First-principles data

LiHgCd2 (Cmcm)
functional: r²SCAN
volume of the unit cell: 314.4 Å³
number of atoms in the cell: 16
volume per atom: 19.65 Å³

LaPd4Zn (Cmmm)
functional: SevenNet-0 (machine-learned potential)
volume of the unit cell: 223.1 Å³
number of formula units Z: 2
volume per atom: 18.59 Å³

ScTiPt (P-62m)
functional: GGA-PBEsol
volume of the unit cell (9 atoms): 162.9 Å³
volume per atom: 18.10 Å³

HfTiIr2Si4 (Pm)
functional: MACE-MPA-0 (machine-learned potential)
remark: doubtful: it relaxed to a cell whose proportions differ from the given one's by over 8%
volume of the unit cell: 118.3 Å³
number of atoms in the cell: 8

W4Te3 (R-3m)
functional: rev-vdW-DF2
volume of the unit cell (hexagonal axes, 42 atoms): 843.1 Å³
volume per atom: 20.07 Å³

Zr2NbVN4 (P3m1)
functional: TPSS
volume of the unit cell (8 atoms): 87.62 Å³
volume per atom: 10.95 Å³

Fe3Pt12Cu (P4/mmm)
functional: r²SCAN
remark: not the ground state
volume of the unit cell: 233.8 Å³
number of formula units Z: 1

alpha-MnAs (P63/mmc)
functional: r²SCAN
volume of the unit cell (Z = 2): 69.44 Å³

HfTi3CN (Amm2)
functional: optB88-vdW
volume of the unit cell: 162.4 Å³
number of atoms in the cell: 12

trimagnesium diantimonide (Mg3Sb2) (P-3m1)
functional: SCAN
volume of the unit cell: 129.6 Å³
number of formula units Z: 1

Cu2CdSiS4 (Pmn21)
functional: r²SCAN
volume of the unit cell: 305.8 Å³
number of formula units Z: 2

KNaLa2Sn4O12 (Pmm2)
functional: GGA-PBE
volume of the unit cell: 275.2 Å³
number of atoms in the cell: 20